crystal & space group & case & method & remark & ΔHf [eV atom⁻¹] & experimental value \\
\hline
Sc2In2GaN5 & R-3m & - & optB88-vdW & - & -0.83 & - \\
Zr2ZnSi & No. 38 & - & DFT-LDA & doubtful: it includes the strain energy of another functional's geometry & -0.66 & - \\
Hg4STe3 & No. 156 & - & r²SCAN & - & -0.17 & - \\
C12H14N2O7S & No. 2 & - & r2SCAN+rVV10 & - & -0.48 & - \\
PdPt2NiSiGe & No. 156 & superlattice period 1 + 1 & BEEF-vdW & doubtful: it includes the strain energy of another functional's geometry & -0.42 & - \\
Y2Cr4Zn3C3 & No. 15 & - & r²SCAN & - & -0.25 & - \\
ZrNb3In2C2 & No. 156 & - & r²SCAN & - & -0.60 & - \\
VSb6O12 & R-3 & - & r²SCAN & - & -1.48 & - \\
WMo2Se2S4 & No. 156 & - & r2SCAN+rVV10 & - & -0.87 & - \\
Cd2GeSiAs2P2 & C2 & - & GGA-PBEsol & - & -0.11 & - \\
B3N3H6Cl6 & No. 62 & - & r2SCAN+rVV10 & - & -0.98 & - \\
Mn2ScInO6 & No. 146 & - & r2SCAN+U & - & -2.43 & - \\
Zn2Ni3SbO8 & No. 212 & - & r²SCAN & - & -1.44 & - \\
Rb3BeCl5 & No. 140 & - & r2SCAN+rVV10 & - & -2.18 & - \\
Sr2Fe3O3S2 & No. 55 & - & GGA-PBEsol & - & -1.51 & - \\
Pb3Sn3S2Se4 & P-3m1 & - & r²SCAN & - & -0.55 & - \\
Sr2YScSe4 & No. 10 & - & r2SCAN+rVV10 & - & -2.11 & - \\
rhombohedral chromic bromide & - & - & HSEsol & - & -1.11 & formation enthalpy -433 kJ/mol (298 K) \\
La2Mg4FeRh & No. 38 & - & r²SCAN & - & -0.19 & - \\
La4Rh2Br3 & No. 166 & - & r2SCAN+D4 & - & -1.44 & - \\
Ba2RhPdBi4 & No. 38 & - & r2SCAN+rVV10 & - & -0.72 & - \\
Mg6RhGa2 & No. 189 & - & r²SCAN & - & -0.26 & - \\
Nb2BeGe & No. 11 & - & r²SCAN & - & -0.51 & - \\
CaEuPBr & No. 160 & - & r2SCAN+rVV10 & - & -1.81 & - \\